Rb<sub>3</sub>PdF<sub>5</sub> (P4/mbm, no. 127) was studied in r2SCAN+rVV10, where its theoretical E<sub>gap</sub> equals 2.81 eV.

Within r2SCAN+rVV10, ScHfBe₄C₄ (P-3m1) is found to have a theoretical E<sub>gap</sub> of 0.00 eV.

BeHCO (P3m1, no. 156) was studied in DFT-HSE06, where its theoretical E<sub>gap</sub> equals 3.92 eV.

Within DFT-HSE06, Ca3As2 (R-3c) is found to have a theoretical E<sub>gap</sub> of 1.89 eV.

NaMnAs (P4/nmm, no. 129) was studied in DFT-r2SCAN, where its theoretical E<sub>gap</sub> equals 0.97 eV.

Within DFT-PBE, Mo<sub>3</sub>TiN<sub>4</sub> (Pm-3m, no. 221) (fixed Hf<sub>3</sub>TiN<sub>4</sub> cell) is found to have a theoretical E<sub>gap</sub> of 0.00 eV.

Within GW (G0W0@r2SCAN), Be2ThSe4 (Cccm) (start: r²SCAN) is found to have a theoretical E<sub>gap</sub> of 2.20 eV.

When SrSe (Fm-3m) is measured, the optical gap is 3.73 eV (NaCl type, 300 K, absorption edge). rock-salt SrSe (Fm-3m) was studied in PBE0@PBE, where its theoretical E<sub>gap</sub> equals 3.79 eV.